Simulation summary

At the PBEsol level, orthorhombic Rh5Ag3 (Pmm2) shows a conventional cell volume (8 atoms) of 117.1 Å³.